Simulation summary

crystal, space group, functional, result
MgCdHg3ZnTe6, No. 1, r2SCAN, unit cell volume 407.1 Å³; number of formula units Z 1
ZnInAsSe, No. 160, HSE06, unit cell volume (hexagonal axes) 312.8 Å³; number of atoms in the cell 12
Sc3InS, No. 62, r2SCAN, unit cell volume 425.8 Å³; number of formula units Z 4
olivine Mg2SiO4, -, PBE+D3, unit cell volume 291.2 Å³; number of atoms in the cell 28
Y3CoNi2, No. 123, BEEF-vdW, unit cell volume 116.4 Å³; number of formula units Z 1
FeIn2Se3S, No. 194, r2SCAN+rVV10, unit cell volume (Z = 2) 321.6 Å³; volume per atom 22.97 Å³
Na4Y3USe8, No. 166, r2SCAN+rVV10, unit cell volume (hexagonal axes) 1227 Å³; number of formula units Z 3
Sc2ZrPd2Pt, Immm, PET-OMat-S (machine-learned potential), unit cell volume 229.0 Å³; number of formula units Z 2
Rb2CdZrO4, No. 82, optB88-vdW, unit cell volume (Z = 2) 320.1 Å³
Mg3Zn3GeS8, No. 12, PBEsol, unit cell volume (30 atoms) 526.1 Å³
ordered Si0.25Ge0.75C, No. 215, PET-OMAD-S+D3(BJ) (machine-learned potential), unit cell volume 90.23 Å³; number of atoms in the cell 8
CsH2AsO4, No. 4, PBE, unit cell volume 272.7 Å³; number of atoms in the cell 16; volume per atom 17.05 Å³